First-principles data

1. PbMgCd4O8H6F4 (Pm, #6): G0W0 from HSE06 min. Eg^dir (G0W0, HSE06 start) 4.05 eV, difference between the lowest direct and fundamental band gaps (E_dir − Eg) from G₀W₀ on top of HSE06 0.09 eV